ZnCO₃ (Pnma, no. 62), at 600 K by DFT (r2SCAN) => median free path (heat carriers) 5.1 nm, median speed (heat carriers) 3.0 km/s, median lifetime (heat carriers) 1.6 ps
VInSn4 (P4/mcc) by DFT (r2SCAN) (remark: The state that began with all its spins parallel has lost its moments, and lies 100 meV per spin above this order in r2SCAN, which is far less than parallel spins do in the model. So its spins don't follow the model, and none of these values can be relied on) => mean spins with what they induce (V) 1.65 μB
Bi₂MgEuRb₂ (P4̄m2, no. 115) by r2SCAN+rVV10 => largest spin moment within a sphere 6.89 μB
BaP₃ (C2/m, no. 12), Hᵢ defect, in the growth that favours it most by r2SCAN+rVV10 with HSE06 band edges => formation energy with Fermi level at valence band top (charge +1) 0.41 eV, formation energy with Fermi level at valence band top (charge 0) 1.55 eV, formation energy with Fermi level at valence band top (charge -1) 3.00 eV
Y₅B (Cmcm, no. 63) by DFT (r2SCAN) => formation energy -0.1 eV/atom
C₂H₄Cl₂Pt (P1̄, no. 2) by r2SCAN+rVV10 => electrons per atom (filled shells, Pt 5d) 8.4, band centre from the valence band top (filled shells, Pt 5d) -2.09 eV, electrons per atom (filled shells, C 2p) 3.2, electrons per atom (filled shells, H 1s) 0.7, band centre from the valence band top (filled shells, H 1s) -5.83 eV, electrons per atom (filled shells, Cl 3p) 5.4
Fe₄BaNaAs₄ (Cmmm, no. 65) by DFT (r2SCAN) => states at the Fermi level per eV per atom of its element (Ba 5d) 0.26, states at the Fermi level per eV per atom of its element (Fe 3d) 0.85, states at the Fermi level per eV per atom of its element (As 4s) 0.012, states at the Fermi level per eV per atom of its element (As 4p) 0.095
Cs₂NaFeC₆N₆ (P2₁/c, no. 14) by DFT (r2SCAN) => effective density of valence states at 300 K 7.1e+20 per cm³, distance to the next valence band of its spin 0.00 eV, distance to the valence top of the other spin 0.60 eV
wolframite-type NbInO₄, +0.8% uniaxial strain along [100] by DFT-PBEsol => mean electron effective mass 1.08 m_e
Tc₂HgLaO₈ (P3̄m1, no. 164) by r2SCAN+rVV10 => magnetisation 0.046 T, spin polarisation at Fermi level 97 %
Rh₂SeSCl₂ (Cm, no. 8) by hybrid DFT (HSE06) => theoretical band gap 2.0 eV
Sc₄GeBiTe₂ (P2/m, no. 10) by r2SCAN+rVV10 => formation energy -1.2 eV/atom
ScBr3 (R-3), at 600 K by r2SCAN+rVV10 => median speed (heat carriers along the best direction) 1.3 km/s, median lifetime (heat carriers along the best direction) 4.0 ps
Fe₄Sr₄O₁₁(021) slab (Cmmm, no. 65), top layer O, then Fe₄O₅ and, on the other side, top layer Sr₄O₄, then O by r2SCAN+U => mean surface energy 1.17 J/m², mean tensile surface stress averaged over directions 1.8 N/m
CrB-type MnB(100) slab, 7.3 Å film by DFT (r2SCAN) => density of states within about 0.2 eV of the Fermi level 0.476 states/eV per atom, spin polarisation near the Fermi level -29.07 %, largest spin moment on one atom 3.479 μB
Ni₂TaW₅ (P4̄m2, no. 115) by DFT (r2SCAN) => theoretical band gap 0.0 eV
GaInZnSe₂S₂ (P1, no. 1) by DFT (r2SCAN) => electrons per atom (filled shells, Zn 3d) 10, band centre from the valence band top (filled shells, Zn 3d) -6.13 eV, electrons per atom (filled shells, In 5s) 1.0, band centre from the valence band top (filled shells, In 5s) -5.91 eV, electrons per atom (filled shells, In 5p) 1.5, electrons per atom (filled shells, Ga 4s) 1.0
Ag3BiTe4 (C2/m) by r2SCANh => formation energy -0.1 eV/atom
MoMn2GaN (P4/mmm) by DFT (r2SCAN) => absorption of a small sphere in water (400 to 700 nm) 13 μm²/μm³, absorption of a small sphere in water (700 to 1350 nm) 4.5 μm²/μm³
Ru₂MnTi (P4/mmm, no. 123) by hybrid DFT (HSE06) => lowest optical phonon at the zone centre (negative if imaginary) 154.3 cm⁻¹
Au₂NiLa₆N (P2₁/c, no. 14) by DFT (r2SCAN) => theoretical band gap with spin-orbit coupling 0.00 eV
germanium selenide (100)/SrN₆(001) by r2SCAN+rVV10 => work of separation 0.169 J/m², shortest distance across 3.14 Å, interface dipole 0.158 eV
YAg deposited on gallium nitride (101̄0) by r2SCAN with HSE06 band edges (remark: this method failed its lab check) => electron barrier 0.91 eV, hole barrier 2.24 eV
Ia-3d Y3Al5O12(110) on Pnma SrHfO3(001) by r2SCAN+rVV10 => shortest distance across 1.75 Å